Calculated properties

Calculations on the (110) Sr2PdNiAs4 surface (Amm2) (7.8 Å film) with HSE06 yield a calculated band gap of 0.0 eV. With GW (G0W0@HSE06), we obtain for Ba2PdO3 (Immm) a calculated band gap of 2.4 eV. Calculations on a random alloy of CdGe0.5Si0.5As2 (I-42d) with HSE06 yield a calculated band gap of 1.0 eV. Calculations on Sc4RhCu2In (R-3m) with r2SCAN yield a calculated band gap of 0.0 eV. With HSE06, we obtain for SnPbTi2O6 (P4mm) a calculated band gap of 2.4 eV. Calculations on Hf2SnS4Se2 (P-3m1) (+5.4% shear strain between [0001] and [1-100]) with HSE06+D3 yield a calculated band gap of 1.2 eV. With DD-r2SCANH with spin-orbit coupling, we obtain for ordered Sn0.5Ge0.5Br4 (F-43m) a calculated band gap of 4.4 eV. With HSE06+D3, we obtain for CH6N4O4 (P2_1/c) (at 2 GPa) a calculated band gap of 3.6 eV.